MnFe3Co4 in Im-3m was studied in DFT-r2SCAN, where its reflectance at 450 nm equals 53 %, its reflectance at 550 nm equals 52 %, its reflectance at 633 nm equals 56 % and its reflectance at 650 nm equals 56 %. Within DFT-r2SCAN, Pd4CuSb2 in P4/mmm is found to have a mean atoms-in-molecules (AIM) basin volume for Pd of 18.2 Å3, a mean atoms-in-molecules (AIM) basin volume for Cu of 11.5 Å3 and a mean atoms-in-molecules (AIM) basin volume for Sb of 18.6 Å3. delafossite copper aluminum dioxide in R-3m (300 K) was studied in DFT-r2SCAN, where its median free path ℓ of the phonons that carry heat equals 84 nm, its median group velocity of heat-carrying phonons equals 5.1 km/s and its median phonon lifetime (heat-carrying modes) equals 15 ps. The (11-1) facet of Sr3CuPtO6 in C2/c (top layer Sr, then Sr and 2 O, from the bulk band edges) was studied in DFT-HSE06, where its surface IP equals 3.90 eV.